DFT results

| formula | symmetry | method | unscreened free-carrier plasma energy ħω_p [eV] | minimum unscreened plasma energy over polarizations [eV] | plasmonic quality factor −ε_1/ε_2 at 633 nm | solar absorptance at zero transmittance [%] | visible light transmission (VLT) through a 10 nm film [%] | average interband ε₂ between 800 and 2500 nm |
|---|---|---|---|---|---|---|---|---|
| Y3Mg3CuAuZn | P-6 | DFT-r2SCAN | 3.79 | 3.13 | 0.63 | 35 | 29 | 35 |